formula  space group  system  theory  remark  result
ZrVC  C2/m, #12  -  PET-OMAD-S (machine-learned potential)  -  B0 156 GPa
MnCr2Se4  P-1, #2  biaxial ε∥ = -1%, (001) plane  HISS  doubtful  largest local spin magnetic moment μ_spin 4.605 Bohr magnetons; elastic strain energy 1.927 meV atom⁻¹; average in-plane normal stress (+ tensile, − compressive) -1.476 GPa
IrP3O9  P-1, #2  O vacancy, on the 2i (0.33, 0.88, 0.07) site  r2SCAN with HSE06 band edges  further charges may be stable  acceptor ionization energy (0/-) 3.10 eV; charge-state transition level (0/-) under the CBM 1.13 eV
Ga2Al4P5As  Cm, #8  biaxial ε∥ = +3%, (001) plane  mBJ  -  calculated lowest direct band-gap energy E_dir 2.436 eV
ordered PbSe0.25Te0.75  Pmmm, #47  Ga atom occupying a Pb lattice site (site 2 of 3), substituted fraction x = 1/16  r2SCAN+SOC  doubtful: it includes the strain energy of another functional's geometry  substitution energy E_sub 0.86 eV
Na2NiAlF7 weberite  -  -  r2SCAN+U  -  formation energy relative to the convex hull 4 meV atom⁻¹; density ρ 3.40 g/cm³
In5SnSb3Te  P1  -  r2SCAN+rVV10  -  mean free path above which phonons carry half of the heat at 300 K (Boltzmann transport, r²SCAN) 158.5 nm; 4ph scattering rate Γ_4ph normalised by the total rate for heat-carrying modes at 300 K (BTE with r2SCAN force constants) 18.5 %
Zn2As2O7  C2/m, #12  -  r²SCAN  -  average electron effective mass 0.32 m_e
YAlC  Cmcm  -  HISS  -  calculated bandgap energy 0.00 eV
Heusler FeCo2Ge  Fm-3m  -1.2% uniaxial strain along [110]  r²SCAN  -  calculated bandgap energy 0.00 eV
bilayer of Sn2Bi2Se5  -  -  r2SCAN+rVV10  -  interfacial normal stiffness 32.7 GPa/nm; shear stiffness 16.5 GPa/nm; vdW gap between facing atomic planes 2.76 Å
Sc2Se2S  Immm, #71  T = 300 K  r²SCAN  -  lattice thermal conductivity 9.0 W m-1 K-1; isotopically pure lattice thermal conductivity 9.1 W m-1 K-1; lattice thermal conductivity including grain-boundary scattering (100 nm grains) 5.6 W m-1 K-1; phonon thermal diffusivity 5.4 mm²/s; volumetric specific heat at constant volume 1.66 MJ/(m³ K); anharmonic linewidth/frequency (heat-capacity-weighted, %) 1.5